Within DFT (r2SCAN), Ti2AuN (space group P63/mmc) is found to have a magnetic moment per formula unit of 0.00 μB.

Within DFT (r2SCAN), Cu3Co(PO4)4 (space group Pm, monoclinic) is found to have a magnetic moment per formula unit of 0.00 μB.

Mg4V6WO16 (space group I-43m, cubic) was studied in DFT (r2SCAN) (remark: another spin order may be lower), where its magnetic moment per formula unit equals 11.99 μB.

Within DFT-PBEsol, MnAu2 (space group I4/mmm) is found to have a magnetic moment per formula unit of 3.97 μB.

ZnMnSeS (space group P3m1) was studied in DFT-PBE (remark: another spin order may be lower), where its magnetic moment per formula unit equals 5.0 μB.

Within DFT (r2SCAN), CoCu (space group P6_3/mmc, hexagonal) (remark: another spin order may be lower) is found to have a magnetic moment per formula unit of 1.84 μB.

Pb2Ce2N2Se3 (space group R-3m, rhombohedral) was studied in DFT (r2SCAN), where its magnetic moment per formula unit equals 0.00 μB.

Within optB86b-vdW, Cu2NiSn (space group Fm-3m) is found to have a magnetic moment per formula unit of 0.00 μB.

RhCo4 (space group I4/m, tetragonal) was studied in DFT-PBEsol, where its magnetic moment per formula unit equals 7.45 μB.

Within r²SCAN+U, MgMnUO6 (space group P42nm) is found to have a magnetic moment per formula unit of 3.00 μB.

Within DFT-PBEsol, Fe5Sn2Ge (space group I4/mmm, tetragonal) (remark: another spin order may be lower) is found to have a magnetic moment per formula unit of 4.04 μB.

Within DFT-PBEsol, ilmenite-type MnGeO3 (space group R-3) is found to have a magnetic moment per formula unit of 0.00 μB.